Simulation summary

| Crystal | Case | Theory | Remark | E(1+/1-) - E<sub>VBM</sub> [eV] | E<sub>CBM</sub> - E(1+/1-) [eV] | E(2-/3-) - E<sub>VBM</sub> [eV] | E<sub>CBM</sub> - E(2-/3-) [eV] |
|---|---|---|---|---|---|---|---|
| perovskite LaTmO<sub>3</sub> | La vacancy | r²SCAN with HSE06 band edges | 4f levels left out | 1.23 | 5.22 | 1.53 | 4.92 |